Simulation summary

thallous selenite (space group C2/m, #12) / r2SCAN+rVV10 / calculated band gap: 2.77 eV
ordered Mg0.5Zn0.5Se (space group R-3m, #166) / HSE06 / calculated band gap: 1.24 eV
rock-salt cadmium(II) telluride / r²SCAN / calculated band gap: 0.00 eV [expt.: CdTe (F-43m): band gap = 1.56 eV (0 K)]
LuAuSn (space group F-43m, #216) / r2SCAN+rVV10 / calculated band gap: 0.06 eV
copper(I) gallium oxide (space group P3m1, #156) / HSE06 / calculated band gap: 0.00 eV [expt.: CuGaO2 (delafossite): optical gap = 3.6 eV (direct absorption edge)]
Mg2CdZnSe4 (space group Pm, #6) / HSE06@PBE / calculated band gap: 2.38 eV
KSCl5 (space group C2, #5) / HSE06 / calculated band gap: 2.31 eV
CoGa3 (space group P4/mmm, #123), cell parameters taken from CoAl3 / rSCAN / calculated band gap: 0.00 eV [expt.: unstrained CoGa3 (tetragonal, P42/mnm): band gap = 0 eV (a metal, no gap)]
Hf6Zr2N (space group P-3m1, #164) / r²SCAN / calculated band gap: 0.00 eV
CuMnO3 (space group Cmc21, #36) / r²SCAN / calculated band gap: 0.30 eV
SrTiGe3 (space group P63/mmc, #194) / r²SCAN / calculated band gap: 0.00 eV
Nb4AlGaC2 (space group P-3m1, #164), SL with (m, n) = (2, 2) / PBE / calculated band gap: 0.00 eV
RbMo2SbO8 (space group P2/c) / r²SCAN / calculated band gap: 3.19 eV
full-Heusler Fe2TaAl (space group Fm-3m, #225) / HSE06 / calculated band gap: 1.79 eV
RbAuF6 (space group R-3, #148) / DD-r2SCANH with spin-orbit coupling / calculated band gap: 7.35 eV
strontium fluoride iodide (space group R-3m, #166) / HSE06 / calculated band gap: 4.13 eV